Calculated properties

When Ag39Te4 (P-42m, #111) is calculated with r2SCAN+rVV10, the ρ is 9.61 g cm⁻³, the energy above the convex hull of competing phases is 41 meV atom⁻¹, the cohesive energy Ec is 3.09 eV/atom and the density of states at the Fermi level is 0.35 per eV per atom.
We ran r²SCAN on Fe (I-43m) and found that its ρ is 7.66 g cm⁻³, its energy above the convex hull of competing phases is 97 meV atom⁻¹, its cohesive energy Ec is 4.57 eV/atom and its density of states at the Fermi level is 0.33 per eV per atom. When Fe (bcc, Im-3m) is measured, the density is 7.874 g/cm³ (293 K) and the cohesive energy is 99.5 kcal/mol (heat of sublimation).
We ran r²SCAN on La2CoCu3Ge4 (P-4m2) and found that its ρ is 7.54 g cm⁻³.
We ran r²SCAN on Ni3Al4O9 (P-1) and found that its ρ is 4.80 g cm⁻³, its energy above the convex hull of competing phases is 35 meV atom⁻¹ and its cohesive energy Ec is 5.85 eV/atom.
We ran r2SCAN+rVV10 on amorphous Hf68Ta32 oxide (remark: a learned potential made the glass) and found that its mass density is 9.089 g cm⁻³, its Young's modulus is 135.951 GPa, its mean number of nearest neighbours around a cation is 6.372, its average bond length d_avg is 2.078 Å and its formation energy is -3.488 eV/atom.
We ran r2SCAN+U on Lu2MnTiO6 (P2_1/c, #14) and found that its ρ is 7.99 g cm⁻³ and its energy above the convex hull of competing phases is 16 meV atom⁻¹.
We ran a learned potential on Si0.85Ta0.15O1.287N0.526 glass and found that its mass density is 3.377 g cm⁻³, its atomic number density is 72.430 atoms/nm³ and its mean cation co-ordination number is 4.150.
We ran r2SCAN+rVV10 on 38.3Y2O3·43.8HfO2·18Ta2O5 glass (remark: a learned potential made the glass) and found that its mass density is 7.22 g cm⁻³.
We ran r²SCAN on BaGa4 (I4/mmm) and found that its ρ is 6.17 g cm⁻³, its energy above the convex hull of competing phases is -121 meV atom⁻¹, its cohesive energy Ec is 3.19 eV/atom and its density of states at the Fermi level is 0.25 per eV per atom.
When Ca3IrO6 (P21/c) is calculated with r²SCAN, the ρ is 5.31 g cm⁻³, the energy above the convex hull of competing phases is -46 meV atom⁻¹ and the cohesive energy Ec is 5.40 eV/atom.
When Hf2TaAu (P4/mmm) is calculated with r²SCAN (remark: elastically unstable), the ρ is 15.5 g cm⁻³.
When CrOsO4 (I41md) is calculated with r2SCAN+U, the ρ is 8.13 g cm⁻³, the energy above the convex hull of competing phases is 7 meV atom⁻¹ and the density of states at the Fermi level is 0.22 per eV per atom.
When Ru4TiO8 (C2/m, #12) is calculated with r²SCAN, the ρ is 6.426 g cm⁻³, the mean distance to the closest neighbouring atom is 1.943 Å, the lattice parameter along the a axis is 12.74 Å, the b lattice parameter is 2.808 Å, the c is 10.46 Å and the angle between the a and c axes of the conventional cell is 126.8 deg.
When Cu2GaGePS3 (Cm, #8) is calculated with r²SCAN, the ρ is 4.41 g cm⁻³, the energy above the convex hull of competing phases is 16 meV atom⁻¹ and the cohesive energy Ec is 3.83 eV/atom.
When HgReO3 (P4/nmm, #129) is calculated with r2SCAN+rVV10, the ρ is 9.11 g cm⁻³, the energy above the convex hull of competing phases is 74 meV atom⁻¹, the cohesive energy Ec is 4.80 eV/atom and the density of states at the Fermi level is 0.20 per eV per atom.
We ran r2SCAN+rVV10 on Hf0.58Sc0.23Si0.14Al0.05O0.744N0.744 glass (remark: a learned potential made the glass) and found that its mass density is 7.61 g cm⁻³.